Calculations on the (11-20) surface of Ga2Al2NP3 (P3m1) (thickness t = 7.3 Å) with DFT-r2SCAN yield a conduction band minimum below the vacuum level of 3.71 eV. Calculations on the (010) surface of MgZn4Se4Te (Imm2) (thickness t = 8.2 Å) with DFT-PBEsol yield a conduction band minimum below the vacuum level of 3.77 eV. Calculations on the (10-1) surface of molybdenum oxide MoO3 (Pc) (top layer half a plane of O, then 2 O and Mo2O, from the bulk band edges) with DFT-HSE06 yield a conduction band minimum below the vacuum level of 6.41 eV. Measurements on MoO3 (Pnma) find a surface electron affinity of 6.4 eV. Calculations on the (001) surface of BaSrLaBiO6 (P-1) (top layer O, then BaSr, O and O, from the bulk band edges) with DFT-r2SCAN yield a conduction band minimum below the vacuum level of 1.82 eV. Calculations on the (001) surface of magnesium mercury selenide Mg3Hg2Se5 (I-4m2) (top layer half a plane of Hg, then Se and Hg, from the bulk band edges) with DFT-HSE06 yield a conduction band minimum below the vacuum level of 4.39 eV. With DFT-HSE06, we obtain for the (0001) surface of LaTiSbO6 (P-31c) (top layer half a plane of La, then 3 O, from the bulk band edges) a conduction band minimum below the vacuum level of 0.96 eV. With DFT-HSE06, we obtain for the (211) surface of Zn4P6N12Se (I-43m) (top layer half a plane of N, then N, from the bulk band edges) a conduction band minimum below the vacuum level of 1.74 eV. With DFT-r2SCAN, we obtain for the (101) surface of TiGeO4 (I-4m2) (top layer O, then Ge, from the bulk band edges) a conduction band minimum below the vacuum level of 4.91 eV. With r2SCAN+U, we obtain for the (10-2) surface of Mn3(PO4)2 (P21/c) (top layer O, then MnO, from the bulk band edges) a conduction band minimum below the vacuum level of 3.00 eV. Calculations on the (111) surface of FeSi-type OsSi (top layer Si, then 3 Os, from the bulk band edges) with DFT-r2SCAN yield a conduction band minimum below the vacuum level of 4.69 eV. Calculations on the (010) surface of Cs2NaCo(CN)6 (P21/c) (ending in N over N, C and C, from the bulk band edges) with DFT-r2SCAN yield a conduction band minimum below the vacuum level of 3.02 eV. With DFT-r2SCAN, we obtain for the (001) surface of barium iridium oxide Ba3IrO6 (C2/m) (top layer half a plane of Ba, then O, from the bulk band edges) a conduction band minimum below the vacuum level of 1.64 eV. With DFT (LDA), we obtain for a sheet of CaZnAsCl (R-3m) (2-layer stack) a conduction band minimum below the vacuum level of 3.82 eV. With HISS, we obtain for the (001) surface of Ba2CuP2O8 (C2/m) (19.8 Å film) (remark: not the ground state) a conduction band minimum below the vacuum level of 2.69 eV. With DFT-HSE06, we obtain for the (0001) surface of mercury phosphide HgP2 (R3m) (top layer P, then P and Hg, from the bulk band edges) a conduction band minimum below the vacuum level of 4.32 eV. With r2SCAN+rVV10, we obtain for a sheet of PdGeSe4 a conduction band minimum below the vacuum level of 5.26 eV. Calculations on the (10-10) surface of wurtzite BeTe (P63mc) (top layer BeTe, then BeTe, from the bulk band edges) with DFT-HSE06 yield a conduction band minimum below the vacuum level of 2.65 eV. With r2SCAN+rVV10, we obtain for the (110) surface of potassium sulfide K2S3 (Cmc21) (top layer K, then S and S, from the bulk band edges) a conduction band minimum below the vacuum level of 2.46 eV. Calculations on the (210) surface of BaAl2Te4 (P4/nbm) (ending in BaTe (out of BaAl2Te2) over Te, Al2Te (out of BaAl2Te2) and Te, from the bulk band edges) with DFT-HSE06 yield a conduction band minimum below the vacuum level of 2.46 eV. Calculations on a (100) film of cesium bismuth fluoride CsBi2F7 (approximately 7 Å thick, indexed in the unit cell of the ordered structure) with HSEsol yield a conduction band minimum below the vacuum level of 2.46 eV. Calculations on the (10-10) surface of cobalt scandium chloride CoSc7Cl12 (R-3) (top layer Cl, then Cl, half a plane of Sc2Cl2, ScCl, Cl, ScCl and CoSc, from the bulk band edges) with DFT-r2SCAN yield a conduction band minimum below the vacuum level of 3.94 eV. Calculations on the (101) surface of calcium gallium nitride Ca3Ga2N4 (C2/c) (top layer Ga, then N, from the bulk band edges) with DFT-HSE06 yield a conduction band minimum below the vacuum level of 0.34 eV. With DFT-HSE06, we obtain for the (100) surface of yavapaiite-type BaGe(PO4)2 (C2/m) (top layer O, then O and P, from the bulk band edges) a conduction band minimum below the vacuum level of 3.53 eV. Calculations on the (111) surface of strontium tin oxide Sr3Sn2O7 (Cmcm) (top layer half a plane of Sr, then O, from the bulk band edges) with DFT-r2SCAN yield a conduction band minimum below the vacuum level of 1.54 eV. Calculations on the (101) surface of CuAlTeO6 (P42nm) (top layer O, then Al, from the bulk band edges) with DFT-HSE06 yield a conduction band minimum below the vacuum level of 6.10 eV. Calculations on the (011) surface of SrAl2SiO3N2 (P212121) (top layer O, then SrO, from the bulk band edges) with DFT-HSE06 yield a conduction band minimum below the vacuum level of 0.99 eV. With DFT-HSE06, we obtain for the (001) surface of perovskite DyFeO3 (top layer O, then 2 O and Dy, from the bulk band edges) (remark: 4f levels left out) a conduction band minimum below the vacuum level of 2.39 eV. Calculations on the (110) surface of Ag2In2Se3S (C2) (ending in S over In, from the bulk band edges) with r2SCAN+rVV10 yield a conduction band minimum below the vacuum level of 5.25 eV. Calculations on a (110) film of Fr2Se (about 15 Å thick, with Rb for the outermost Fr) with DFT-PBEsol yield a conduction band minimum below the vacuum level of 2.16 eV. With DFT-HSE06, we obtain for the (100) surface of lanthanum gold oxide LaAuO3 (Pbcm) (top layer LaO2, then O, from the bulk band edges) a conduction band minimum below the vacuum level of 2.54 eV. Calculations on the (11-3) surface of Sr2La2Cr3MoO12 (C2/m) (ending in 4 O over O, from the bulk band edges) with r2SCAN+U yield a conduction band minimum below the vacuum level of 3.97 eV. With DFT-HSE06, we obtain for the (100) surface of Sr6GeO8 (Fm-3m) (top layer Sr2GeO4, then O, from the bulk band edges) a conduction band minimum below the vacuum level of 1.64 eV.